Formula & Symmetry & Functional & Remark & Result \\
\hline
As4SeS2 & R-3m & rVV10 & - & unit cell volume (hexagonal axes) 473.2 Å³; number of atoms in the cell 21; volume per atom 22.53 Å³ \\
Cu2SiS2Se & Imm2 & SevenNet-0 (machine-learned potential) & - & unit cell volume (Z = 2) 227.9 Å³ \\
NbSiC & P4/nmm & revPBE & - & unit cell volume (Z = 2) 72.71 Å³ \\
Cs2F5Mn & P4/mmm & MACE-MPA-0+D3(BJ) (machine-learned potential) & - & unit cell volume (Z = 1) 188.5 Å³ \\
KLaSe2 & P-3m1 & r²SCAN & - & unit cell volume 132.1 Å³; number of formula units Z 1; volume per atom 33.02 Å³ \\
CSSc4Se2 & Cmmm & r²SCAN & - & unit cell volume 287.5 Å³; number of formula units Z 2 \\
Cl3F3GeSi & C2/m & r2SCAN+rVV10 & - & unit cell volume 721.2 Å³; number of formula units Z 4 \\
Be12Cu3GePt2 & Imm2 & r²SCAN & - & unit cell volume 341.6 Å³; number of atoms in the cell 36; volume per atom 9.490 Å³ \\
TeTi2 & P63/mmc & BLYP & - & unit cell volume 129.2 Å³; number of atoms in the cell 6; volume per atom 21.53 Å³ \\
HgLi4Na2Pb & P4/mmm & BLYP & - & unit cell volume (8 atoms) 171.0 Å³; volume per atom 21.38 Å³ \\
Ga3Hf & I4/mmm & r²SCAN & - & unit cell volume (16 atoms) 267.2 Å³ \\
Ag3InSr2 & Cm & HSE & - & unit cell volume (Z = 2) 330.3 Å³; volume per atom 27.53 Å³ \\
PdGa2Sn & P21/m & r²SCAN & - & unit cell volume (8 atoms) 149.1 Å³ \\
Cl3RbSr & R-3 & r2SCAN+rVV10 & - & unit cell volume (hexagonal axes, Z = 6) 1058 Å³ \\
B3KO5 & P21/c & GGA-PBE & - & unit cell volume 1364 Å³; number of atoms in the cell 108; volume per atom 12.63 Å³ \\
Zr4PdSi4 & C2/m & GGA-PBEsol & - & unit cell volume 304.9 Å³; number of formula units Z 2; volume per atom 16.94 Å³ \\
Cu5PdTiY & Pmm2 & GGA-PBEsol & - & unit cell volume 115.5 Å³; number of formula units Z 1 \\
Cu3Fe4LaO12 & C2/m & HSE & - & unit cell volume 400.0 Å³; number of atoms in the cell 40; volume per atom 10.00 Å³ \\
C2Cu2N2SSe & Cm & HSE & - & unit cell volume 611.4 Å³; number of formula units Z 4 \\
Ti4Co2AgIn4 & P2/m & GGA-PBEsol & - & unit cell volume (Z = 1) 188.2 Å³ \\
HfSi4Ti3 & Pm & SevenNet-0 (machine-learned potential) & - & unit cell volume 124.5 Å³; number of atoms in the cell 8 \\
Ba2Rh3 & Cmce & r²SCAN & - & unit cell volume 488.2 Å³; number of formula units Z 4 \\
WP2 & Cmc21 & r²SCAN & - & unit cell volume 177.2 Å³; number of atoms in the cell 12 \\
ClK & - & CHGNet 0.3.0+D3(BJ) (machine-learned potential) & - & unit cell volume (8 atoms) 246.4 Å³; volume per atom 30.80 Å³ \\
Br6GeNa2Sr & R3 & r²SCAN & - & unit cell volume (hexagonal axes, 30 atoms) 950.5 Å³; volume per atom 31.68 Å³ \\
CuAlPN3 & C2221 & HSEsol & - & unit cell volume 231.1 Å³; number of formula units Z 4 \\
LiMgAs & F-43m & LDA+SOC & - & unit cell volume (12 atoms) 225.9 Å³; volume per atom 18.82 Å³ \\
B2N8Ti9 & R-3m & r²SCAN & - & unit cell volume (hexagonal axes) 531.8 Å³; number of atoms in the cell 57; volume per atom 9.330 Å³ \\
As2Sn & Pa-3 & r2SCAN+rVV10 & - & unit cell volume 286.1 Å³; number of atoms in the cell 12 \\
Heusler Co2FeGe & - & mBEEF & - & unit cell volume 183.4 Å³; number of formula units Z 4 \\
Pd2PtSc3 & P4/mmm & MACE-MPA-0 (machine-learned potential) & - & unit cell volume (6 atoms) 108.6 Å³; volume per atom 18.09 Å³ \\
KTlCu2Cl4 & I222 & HSE & doubtful & unit cell volume (Z = 2) 456.3 Å³ \\